Simulation summary

## ScTiNiSi2 [C2/m]
r²SCAN results
absorptive part ε$_2$ of the interband dielectric function averaged from 800 to 2500 nm: 30